In<sub>2</sub>Zn<sub>4</sub>AsPN<sub>8</sub> [Pm] by mBEEF (remark: doubtful: it includes the strain energy of another functional's geometry) -> energy of mixing ΔE<sub>mix</sub> (reference states: Zn<sub>2</sub>InPN<sub>4</sub> and Zn<sub>2</sub>InAsN<sub>4</sub>, both in space group Pmn21) 4.349 meV per atom